DFT results

crystal  space group  functional  volume-normalized absorption cross section of a small nanosphere in water (400–700 nm) [μm²/μm³]  volume-normalized absorption cross section of a small nanosphere in water (700–1350 nm) [μm²/μm³]
CsCl-type LiAu  -  r²SCAN  15  2.9
Sc5Rh4Si6  Immm, no. 71  r²SCAN  13  6.5
TaNb2Mo5  I4/mmm  r²SCAN  11  3.7
Zr3As2P  Immm, no. 71  r²SCAN  17  8.5